MgSi₂B₁₂ (Pnma, #62) by r2SCAN with HSE06 band edges → p-type doping limit above the VBM 0.07 eV, E_C − E_F at the n-type dopability limit 0.56 eV
Li₂O (Pnma, #62) by r2SCAN with HSE06 band edges (remark: only lower bounds) → p-type doping limit above the VBM 0.23 eV, E_C − E_F at the n-type dopability limit 3.10 eV
AgMgGaSe₃ (Cm, #8) by r2SCAN+rVV10 with HSE06 band edges → p-type doping limit above the VBM 0.08 eV, E_C − E_F at the n-type dopability limit 0.22 eV
FeSbSe (P2₁/c, #14) by r2SCAN with HSE06 band edges → p-type doping limit above the VBM 0.10 eV, E_C − E_F at the n-type dopability limit -0.07 eV
WSeS (P-6m2, #187) by r2SCAN+rVV10 with HSE06 band edges (remark: only lower bounds) → p-type doping limit above the VBM -1.76 eV, E_C − E_F at the n-type dopability limit -1.43 eV
AgScP₂S₆ (P-31c, #163) by r2SCAN+rVV10 with HSE06 band edges → p-type doping limit above the VBM 0.26 eV, E_C − E_F at the n-type dopability limit 1.09 eV
AgNO3 (R3c) by r2SCAN with HSE06 band edges (remark: only lower bounds) → p-type doping limit above the VBM 0.22 eV, E_C − E_F at the n-type dopability limit 1.54 eV
Ba2(BO3)Br (P-3m1) by r2SCAN with HSE06 band edges (remark: only lower bounds) → p-type doping limit above the VBM 0.19 eV, E_C − E_F at the n-type dopability limit 0.14 eV